| Compound | Symmetry | Functional | Result |
|---|---|---|---|
| monoclinic MgBe₂S₃ | Cc | HSE06 | net moment per formula unit 0.00 μB |
| monoclinic CsCu₃S₂ | C2/m | r2SCAN+rVV10 | magnetic moment 0.00 μB/formula unit |
| monoclinic CsLa₁₂Zn₆Ge₅AsO₁₃ | Pm | r2SCAN | net magnetic moment 0.00 μB/formula unit |
| Na10TaW2SbS16 | I-4 | r2SCAN | net magnetic moment per formula unit 0.00 μB |
| cubic Ni₃Sb₄O₆F₆ | I4̄3m | r2SCAN+U | total spin moment per formula unit 0.00 μB |
| hawleyite (cadmium monosulfide) | - | r2SCAN+rVV10 | total magnetic moment 0.00 μB/formula unit |
| orthorhombic calcium perchlorate | Fddd | r2SCAN+rVV10 | net moment 0.00 μB per formula unit |
| C15 YFe₂ | - | PBE | total spin moment per formula unit 3.14 μB |
| Ce2FePt3Si4 | P-4m2 | r2SCAN | magnetic moment 0.00 μB/formula unit |
| Ti7Al13 | P4/mmm | r2SCAN | total magnetic moment 0.00 μB/formula unit |
| hexagonal lutetium manganite | P6₃cm | r2SCAN+U | total spin moment per formula unit 1.33 μB |
| orthorhombic LiVSeO₄ | Pnma | r2SCAN | total magnetic moment 0.00 μB/formula unit |